Simulation summary

Formula	Symmetry	Theory	Result
RaAu$_{2}$I$_{6}$	I4/mmm, No. 139	DFT-PBEsol	unit cell volume 657.3 Å³; number of atoms in the cell 18
Ta$_{3}$Mo$_{4}$	I4/mmm, No. 139	PET-OMat-S (machine-learned potential)	unit cell volume 233.7 Å³; number of formula units Z 2
KAlTiGeO$_{6}$	C2, No. 5	DFT-r2SCAN	unit cell volume 929.2 Å³; number of formula units Z 4
SrAlS$_{2}$F	P4/mmm, No. 123	PET-MAD-S 1.6 (machine-learned potential)	unit cell volume 88.36 Å³; number of atoms in the cell 5; volume per atom 17.67 Å³
BiTa$_{3}$Nb$_{8}$O$_{28}$F$_{4}$	Cmmm, No. 65	DFT-HSE06	unit cell volume 1064 Å³; number of atoms in the cell 88
CaBeSiO4	Cc	DFT-r2SCAN	unit cell volume 307.4 Å³; number of atoms in the cell 28
Nb$_{4}$Rh	R$\bar{3}$m, No. 166	MACE-MPA-0 (machine-learned potential)	unit cell volume (hexagonal axes, 15 atoms) 258.6 Å³; volume per atom 17.24 Å³
Li$_{12}$Cu$_{5}$MgAl$_{15}$Se$_{7}$S$_{25}$	P1, No. 1	DFT-r2SCAN	unit cell volume 1306 Å³; number of atoms in the cell 65